First-principles data

With r2SCAN, we obtain for the (101) surface of Fe13Co3 (space group P4/mmm) an adsorption energy of H by r2SCAN of -0.77 eV, an adsorption energy of N by r2SCAN of -1.28 eV and an adsorption energy of H less that of N by r2SCAN of 0.51 eV.
With r2SCAN, we obtain for the (121) surface of CuPd7S8 (space group P-4) (slab: large) an adsorption energy of H by r2SCAN of -0.44 eV.
With r2SCAN, we obtain for the (2 0 1̄) face of Fe₃CoAl intermetallic (space group Cm) an adsorption energy of H by r2SCAN of -0.85 eV, an adsorption energy of N by r2SCAN of -1.07 eV and an adsorption energy of H less that of N by r2SCAN of 0.224 eV.